First-principles data

compound & functional & remark & second-harmonic coefficient (d33) [pm/V] & second-harmonic coefficient (d32) [pm/V] & second-harmonic coefficient (d31) [pm/V] & second-harmonic coefficient (d12) [pm/V] & second-harmonic coefficient (d11) [pm/V] & second-harmonic coefficient (d13) [pm/V] \\
\hline
CIPS (CIPS) & r2SCAN meta-GGA & signs depend on the cell's orientation & -8.27 & -3.37 & -2.98 & -1.50 & 0.84 & -0.49 \\